intermetallic PtAg in P-6m2, No. 187; Ziman's formula (on r²SCAN's electron-phonon coupling, with PBEsol's spin-orbit correction); rise of the phonon-limited resistivity with temperature at 300 K in r2SCAN, with any correction for spin-orbit coupling 0.349 % per K